Computed values

alpha-quartz SiO2, S_O-C_Si associate; HSE06 (remark: C_Si–S_O can rearrange into a lower defect; the host may rearrange around C_Si–S_O(+2)); total magnetization for charge state q = +2: 0 Bohr magnetons